First-principles data

crystal  symmetry  case  theory  AMSET input high-frequency relative permittivity
CuBeGaSe<sub>3</sub>  Cm, no. 8  -  perturbation theory (r2SCAN)  7.7
CuTcO<sub>4</sub>  Cmcm, no. 63  temperature: 600, bands: hse06, carriers: holes, doping: 19  perturbation theory (r2SCAN+U)  7.3